crystal	symmetry	method	cell volume V (80 atoms) [Å³]
cadmium phosphide	Ia$\bar{3}$	MACE-MPA-0 (machine-learned potential)	1960